Calculated properties

Ag2CuInF6 (P21/c) was studied in r2SCAN meta-GGA, where its distance to the convex hull equals 126 meV/atom, its E_coh per atom equals 3.53 eV per atom, its DOS(E_F) equals 0.27 per eV per atom, its bare Sommerfeld coefficient equals 6.3 mJ/(mol K²) and its density equals 6.13 g/cm^3. Al7Au4Sc3 (C2/m, monoclinic) was studied in r2SCAN meta-GGA, where its distance to the convex hull equals 7 meV/atom, its E_coh per atom equals 4.30 eV per atom, its DOS(E_F) equals 0.32 per eV per atom, its bare Sommerfeld coefficient equals 10.4 mJ/(mol K²), its density equals 7.43 g/cm^3 and its formation enthalpy with spin-orbit coupling equals -0.693 eV per atom. Sc5Pd4Ge6 (Immm) was studied in r2SCAN meta-GGA, where its distance to the convex hull equals 0.0 meV/atom, its E_coh per atom equals 4.90 eV per atom, its DOS(E_F) equals 0.26 per eV per atom, its bare Sommerfeld coefficient equals 9.2 mJ/(mol K²) and its density equals 6.87 g/cm^3. hexagonal Ni2P was studied in r2SCAN meta-GGA, where its heat capacity C_v at 50 K equals 15.0 J/(mol K), its heat capacity C_v at 100 K equals 37.8 J/(mol K), its heat capacity C_v at 200 K equals 59.4 J/(mol K), its heat capacity C_v at 298 K equals 66.9 J/(mol K), its heat capacity C_v at 600 K equals 72.6 J/(mol K) and its heat capacity C_v at 1000 K equals 74.1 J/(mol K). When Ni2P (P-62m) is measured, the heat capacity is 64.81 J/(mol K) (298 K). TaRu (P4/mmm) was studied in PBEsol+DMFT, where its electronic heat capacity coefficient equals 4.984 mJ/(mol K²). Ca3SSe2 (P-3m1, trigonal) was studied in r2SCAN+rVV10, where its phonon entropy at 50 K equals 13.8 J/(mol K), its phonon entropy at 100 K equals 58.2 J/(mol K), its phonon entropy at 200 K equals 137.4 J/(mol K), its phonon entropy at 298 K equals 192.0 J/(mol K), its phonon entropy at 600 K equals 293.4 J/(mol K) and its phonon entropy at 1000 K equals 369.0 J/(mol K). CaInPt (Pnma, orthorhombic) was studied in r2SCAN meta-GGA, where its phonon entropy at 50 K equals 18.3 J/(mol K), its phonon entropy at 100 K equals 50.1 J/(mol K), its phonon entropy at 200 K equals 94.8 J/(mol K), its phonon entropy at 298 K equals 123.3 J/(mol K), its phonon entropy at 600 K equals 174.9 J/(mol K) and its phonon entropy at 1000 K equals 212.7 J/(mol K). BaGaGe (P-6m2) was studied in r2SCAN meta-GGA, where its distance to the convex hull equals 9 meV/atom, its E_coh per atom equals 3.56 eV per atom, its DOS(E_F) equals 0.42 per eV per atom, its bare Sommerfeld coefficient equals 2.97 mJ/(mol K²) and its density equals 5.59 g/cm^3.